Computed values

Calculations on electrons in monoclinic K₂SnCl₆ with r²SCAN with spin–orbit coupling yield a Seebeck coefficient S at T = 300 K and doping concentration 1e+18 cm⁻³ of -446 μV/K, a Seebeck coefficient S at T = 300 K and doping concentration 1e+19 cm⁻³ of -252 μV/K, a Seebeck coefficient S at T = 300 K and doping concentration 1e+20 cm⁻³ of -92 μV/K and a Seebeck coefficient S at T = 300 K and doping concentration 1e+21 cm⁻³ of -17 μV/K. With HSE06 on a learned potential's paths, we obtain for Cuᵢ diffusion in chalcopyrite CuGaSe₂ (ion charge: 1, path: the easiest) a diffusion barrier of 0.12 eV.